Computed values

| formula | symmetry | theory | V/N [Å³/atom] |
|---|---|---|---|
| orthorhombic In6Mg5Sr | Cmmm | r2SCAN | 24.4 |